Simulation summary

compound; symmetry; theory; hole mass (in the ab plane) [m_e]; hole mass (along c) [m_e]
LaGdV2O8; #119; r2SCAN; 2.4; 4.6